Simulation summary

[PBEsol+DMFT at 600 K with a fixed double counting] rhombohedral BeNi3Si4 (R-3m): spectral weight on magnetic ions normalised to the total at the poorer edge of the DMFT energy gap, assigned 0 if there is no gap or a broad band sets it = 0.00 %, electronic heat capacity coefficient by DMFT = 6.4 mJ/(mol K²)
[PBEsol+DMFT at 600 K with a fixed double counting] orthorhombic PdSn (Pnma): spectral weight on magnetic ions normalised to the total at the poorer edge of the DMFT energy gap, assigned 0 if there is no gap or a broad band sets it = 0.00 %, electronic heat capacity coefficient by DMFT = 1.16 mJ/(mol K²)
[r2SCAN+DMFT at 600 K with a fixed double counting] trigonal N3ScTi2 (P-3m1), double counting: fixed, bands: r2scan, kelvin: 600: spectral weight on magnetic ions normalised to the total at the poorer edge of the DMFT energy gap, assigned 0 if there is no gap or a broad band sets it = 0.00 %, electronic heat capacity coefficient by DMFT = 5.46 mJ/(mol K²)
[r2SCAN+DMFT at 600 K with a fixed double counting] tetragonal Co5H10V7 (P4/mmm), double counting: fixed, bands: r2scan, kelvin: 600: spectral weight on magnetic ions normalised to the total at the poorer edge of the DMFT energy gap, assigned 0 if there is no gap or a broad band sets it = 0.00 %, electronic heat capacity coefficient by DMFT = 167 mJ/(mol K²)
[r2SCAN+DMFT at 600 K with a fixed double counting] TiRe2 (I4/mmm): spectral weight on magnetic ions normalised to the total at the poorer edge of the DMFT energy gap, assigned 0 if there is no gap or a broad band sets it = 0.00 %, electronic heat capacity coefficient by DMFT = 3.66 mJ/(mol K²)
[PBEsol+DMFT at 600 K with a fixed double counting] orthorhombic B16Co5 (Pmma): spectral weight on magnetic ions normalised to the total at the poorer edge of the DMFT energy gap, assigned 0 if there is no gap or a broad band sets it = 0.00 %, electronic heat capacity coefficient by DMFT = 12.0 mJ/(mol K²)
[PBEsol+DMFT at 600 K with a fixed double counting] triclinic GeSi7Ti4 (P-1): spectral weight on magnetic ions normalised to the total at the poorer edge of the DMFT energy gap, assigned 0 if there is no gap or a broad band sets it = 0.00 %, electronic heat capacity coefficient by DMFT = 7 mJ/(mol K²)
[PBEsol+DMFT at 600 K with a fixed double counting] tetragonal AlTi2V5 (P4/mmm): spectral weight on magnetic ions normalised to the total at the poorer edge of the DMFT energy gap, assigned 0 if there is no gap or a broad band sets it = 0.00 %, electronic heat capacity coefficient by DMFT = 56.8 mJ/(mol K²)
[PBEsol+DMFT at 600 K with a fixed double counting] orthorhombic HfMoV (Imma): spectral weight on magnetic ions normalised to the total at the poorer edge of the DMFT energy gap, assigned 0 if there is no gap or a broad band sets it = 0.00 %, electronic heat capacity coefficient by DMFT = 9.96 mJ/(mol K²)
[r2SCAN+DMFT at 600 K with a fixed double counting] Ti3VFe4Sb4 (P-43m), double counting: fixed, bands: r2scan, kelvin: 600: spectral weight on magnetic ions normalised to the total at the poorer edge of the DMFT energy gap, assigned 0 if there is no gap or a broad band sets it = 0.00 %, electronic heat capacity coefficient by DMFT = 103 mJ/(mol K²)
[r2SCAN+DMFT at 600 K with a fixed double counting] Co3NiAlSi3 (P1), double counting: fixed, bands: r2scan, kelvin: 600: spectral weight on magnetic ions normalised to the total at the poorer edge of the DMFT energy gap, assigned 0 if there is no gap or a broad band sets it = 0.00 %, electronic heat capacity coefficient by DMFT = 4.8 mJ/(mol K²)
[r2SCAN+DMFT at 600 K with a fixed double counting] orthorhombic Co3GaGe3 (F222), double counting: fixed, bands: r2scan, kelvin: 600: spectral weight on magnetic ions normalised to the total at the poorer edge of the DMFT energy gap, assigned 0 if there is no gap or a broad band sets it = 0.00 %, electronic heat capacity coefficient by DMFT = 2.1 mJ/(mol K²)